Calculated properties

crystal  space group  system  method  remark  surface energy [J/m²]
Th3GeSi  Cmmm  (221) surface  DFT (r2SCAN)  -  1.29
Mo2AlC MAX phase(20-21) slab  P63/mmc  -  DFT (r2SCAN)  -  2.08
MnHfSb2O8  Cmmm  (010) surface, ending in 2 O over MnHfSb2O4  r2SCAN+U  -  0.75
SiSe  Cmc21  (010) surface  r2SCAN+rVV10  -  0.14
Te2SeO7(110) slab  Pmn21  -  r2SCAN+rVV10  -  0.45
Cu6InSn intermetallic  P-6m2  (11-20) surface, d_slab = 5.4 Å  hybrid DFT (HSE06)  doubtful: it includes the strain energy of another functional's geometry  1.02
ZnAl2Si  P4/mmm  (221) surface  r2SCAN+rVV10  -  0.90
NiPd3O8 (nickel palladium oxide)  R-3m  (01-15) surface, NSP calculation  DFT (r2SCAN)  may be polar  1.69
Nb3Au2  I4/mmm  (103) surface, ending in half a plane of Nb over Nb and Au  DFT (r2SCAN)  -  2.08
CoTa2O7 (cobalt tantalum oxide)  I-4m2  (102) surface  DFT (r2SCAN)  -  0.97
PaOI3(10-1) slab  C2/m  -  r2SCAN+rVV10  -  0.13
CaBr2 (calcium bromide)  Pa-3  (211) surface  r2SCAN+rVV10  -  0.38
Mg3CuGa3  C2/m  (20-1) surface  DFT (r2SCAN)  -  0.76
LiSrSb (lithium strontium antimonide)  Pnma  (102) surface  DFT (r2SCAN)  perhaps lowered by a distortion  0.65
TiTa2 intermetallic  P-3m1  (10-11) surface  r2SCAN+rVV10  -  2.79
Nb4ZnSi (niobium zinc silicide)  P4/mcc  (110) surface  DFT (r2SCAN)  -  2.61
LiSiB(10-13) slab  P63mc  -  DFT (r2SCAN)  may be polar  1.56
SrRu2SiP(100) slab  I4mm  d_slab = 6.2 Å  PET-MAD-S 1.6 (machine-learned potential)  -  1.82
ordered CuIn0.5Al0.5Se2(101) slab  I-4  -  DFT (r2SCAN)  -  0.43
Ta2W3Si10 (tantalum tungsten silicide)  C2/m  (001) surface, d_slab = 10.2 Å  DFT (r2SCAN)  -  2.20
LaIr intermetallic  P63/mmc  (20-21) surface  DFT (r2SCAN)  -  1.13
MgY2Au intermetallic  P4/mmm  (110) surface, d_slab = 12.9 Å  r2SCAN+D3(BJ)-ATM  -  1.21
K2MnCl4Br2(101) slab  I4/mmm  d_slab = 5.7 Å  hybrid DFT (HSE06)  -  0.06
Mn3IrSi (manganese iridium silicide)  P213  (100) surface  DFT (r2SCAN)  -  1.79